DFT results

r²SCAN+U and HSE06 predicts that YTiO3 in Cc has a stiffness coefficient c44 of 89.7 GPa, a stiffness coefficient c55 of 98.8 GPa, a stiffness coefficient c66 of 64.4 GPa, a stiffness coefficient c15 of -11.9 GPa, a stiffness coefficient c25 of 0.3 GPa and a stiffness coefficient c35 of -5.6 GPa.

r²SCAN+U gives NiFeO5P in Pnma, orthorhombic an average partial charge on nickel by Bader partitioning of 1.38 e, an average partial charge on iron by Bader partitioning of 1.97 e, an average partial charge on phosphorus by Bader partitioning of 3.90 e and an average partial charge on oxygen by Bader partitioning of -1.45 e.

HSE06 hybrid DFT predicts that Ti6Bi7CaO24 in P1, triclinic has a calculated minimum vertical gap between the valence and conduction bands of 1.47 eV and a calculated band gap with SOC of 0.85 eV.

optB88-vdW gives the (100) facet of baryte (barium sulfate) (8.8-Å-thick slab) a calculated Eg^dir of 5.174 eV.

r²SCAN with HSE06 band edges gives Ba3Pt on amorphous ZrO2 (remark: a learned potential made the glass; doubtful) a barrier height ΦBp of 4.37 eV.

HSE06 hybrid DFT gives AuCa2P in R-3m, rhombohedral a mean atomic volume of 27.3 Å³ per atom.

r2SCAN meta-GGA gives Y4Au2Zn in R-3m a spectral extent of optical hyperbolicity of 0.00 eV and an average interband contribution to Im(ε) in the 800–2500 nm range of 33.

r²SCAN and r²SCAN+rVV10 gives CaSr2P2 in Cmc21, orthorhombic a clamped-ion dielectric permittivity ε(∞) of 6.37, an ε_ionic of 8.00, an index of refraction of 2.52, a birefringence magnitude of 0.030, a reflectance in the transparent region below the gap of 0.187 and an electronic polarizability of 22.8 Å³ per formula unit.

r²SCAN with HSE06 band edges gives Vac_Al in AlAgP2S6 in Fdd2, orthorhombic (under the most favorable growth conditions for the defect) (remark: further charges may be stable) a defect formation energy E^f for a mid-gap Fermi level of 1.20 eV.

HSE06 hybrid DFT gives NiK3O2 in P42/mnm, tetragonal (-3% equibiaxial strain in (110), other strain components zero) a maximum local spin moment of 0.926 μ_B.

r2SCAN meta-GGA predicts that TaCdLaBaO6 in Cm, monoclinic has a b-axis hole mass mh,b of 0.86 m₀, a hole effective mass mh* at 4° from [001] of 0.94 m₀ and an effective mass of holes at 4° to the bc-plane normal of 23 m₀.

DFT (PBEsol) gives Li2HgSiSSe3 in Cm an E_form of -0.76 eV atom⁻¹.

DFT (PBEsol) predicts that InSc2N3 in I4/mmm, tetragonal (under an applied pressure of 5 GPa) has a mean atomic volume of 11.4 Å³ per atom.

DD-RSH-CAM predicts that Y_Al in sapphire (aluminium oxide) has a 300 K emission peak width (FWHM) for capture of a CBM electron by the +1 charge state of 0.96 eV.

r2SCAN meta-GGA gives TiHf7O16 in P1, triclinic a principal EFG component Vzz at the Ti site of 3.83 ×10²¹ V/m², a (Vxx − Vyy)/Vzz at the Ti site of 0.84, a Ti quadrupolar coupling magnitude of 22.8 MHz and a highest Ti NQR frequency of 4.52 MHz.

r²SCAN+rVV10 gives Sr8P5Se in I-4, tetragonal an average partial charge on strontium by Bader partitioning of 1.40 e, an average partial charge on phosphorus by Bader partitioning of -1.93 e and an average partial charge on selenium by Bader partitioning of -1.52 e.

r2SCAN meta-GGA gives IrHf2Ge in P21/m, monoclinic a principal EFG component Vzz at the Ge site of -4.11 ×10²¹ V/m², a (Vxx − Vyy)/Vzz at the Ge site of 0.93, a Ge quadrupolar coupling magnitude of 19.5 MHz and a highest Ge NQR frequency of 3.00 MHz.

r²SCAN+rVV10 gives Cu2AsF in P21 a mean atomic volume of 13.7 Å³ per atom.

HSE06 hybrid DFT predicts that Cs2PdF3Cl in Amm2 has a lowest q = 0 optical phonon frequency ν_opt (minus sign if imaginary) of 43.44 cm-1.

r²SCANh predicts that TiZrF6 in Fm-3m, cubic has a calculated minimum vertical gap between the valence and conduction bands of 1.47 eV, a density of 3.02 g/cc and an energy relative to competing phases of 33 meV per atom.

HSE06 hybrid DFT predicts that CoNd2O4 in I4/mmm, tetragonal has an E_form of -2.85 eV atom⁻¹.

r²SCAN with spin–orbit coupling predicts that electron carriers in InSiS3 in P-31m, trigonal has a Seebeck coefficient at 300 K and a carrier concentration of 1e+18 cm⁻³ of -307 μV K⁻¹, a Seebeck coefficient at 300 K and a carrier concentration of 1e+19 cm⁻³ of -131 μV K⁻¹, a Seebeck coefficient at 300 K and a carrier concentration of 1e+20 cm⁻³ of -50 μV K⁻¹ and a Seebeck coefficient at 300 K and a carrier concentration of 1e+21 cm⁻³ of -41 μV K⁻¹.

Boltzmann equation in PET-MAD, on a structure that the potential relaxed and DFT didn't predicts that Zn2SeS in I-42d, tetragonal (temperature: 300) has a mean lattice thermal conductivity κL at 300 K (BTE, machine learning potential) of 19.34 W/(m K), a lattice thermal conductivity along the most conductive direction at 300 K from the Boltzmann transport equation with a machine-learned potential of 19.41 W/(m K), a Boltzmann-transport lattice thermal conductivity κl along the poorest-conducting direction at 300 K from a machine-learned force field of 19.19 W/(m K), a κL,max/κL,min at 300 K (MLIP, BTE) of 1.01, a κL,avg (300 K, isotopically pure, BTE, MLIP) of 20.39 W/(m K) and an average phonon linewidth-to-frequency ratio at 300 K from the Boltzmann transport equation with a machine-learned interatomic potential of 1.30 %.

rev-vdW-DF2 gives W3VTi2 in P4/mmm, tetragonal an average DOS within approximately ±0.2 eV of the Fermi level of 1.409 states/eV per atom.

HSE06 hybrid DFT predicts that sodium orthoantimonate in P2/c, monoclinic has a calculated band gap of 4.15 eV.

MACE-MPA-0 (machine-learned potential) predicts that ZnAg2Sr in R-3m, rhombohedral has a bulk modulus of 36 GPa.

r²SCAN+rVV10 gives IrRhSr6 in Amm2, orthorhombic an imaginary dielectric function ε2 (interband only) at 0.5 eV of 34, an imaginary dielectric function ε2 (interband only) at 0.75 eV of 28, an imaginary dielectric function ε2 (interband only) at 1 eV of 22, an imaginary dielectric function ε2 (interband only) at 1.25 eV of 18, an imaginary dielectric function ε2 (interband only) at 1.5 eV of 16 and an imaginary dielectric function ε2 (interband only) at 2 eV of 12.

HSE06 with r²SCAN's spin-orbit shift predicts that the 2D heterostructure arsenene/GaSe has a calculated band gap of GaSe of 2.98 eV and a calculated band gap of arsenene of 2.12 eV.

DFT (PBEsol) gives CaAlBSnO6 in R3 an E_form of -2.42 eV atom⁻¹.

DFT (PBEsol) gives IrCdF6 in R-3, rhombohedral (at the lattice parameters of HgIrF6) an aggregate shear-wave velocity VS of 1.495 km s⁻¹ and a θD from the mean sound velocity of 202.8 K.

r²SCAN+U predicts that RbTlFeCrVO9P in C2/m, monoclinic has a maximum magnetic moment on an individual atom of 3.96 μ_B, a μ_0M_s of 0.00 T and an energy of the lowest non-ferromagnetic order relative to the ferromagnetic state of -29.8 meV per magnetic atom.

r2SCAN meta-GGA predicts that neutral Vac_O in lanthanum copper oxysulfide in P4/nmm, tetragonal (μ_O at the O-rich limit) has an energy of formation with atoms fixed at their unrelaxed positions of 6.65 eV and a change in total magnetic moment of 0.0 μ_B.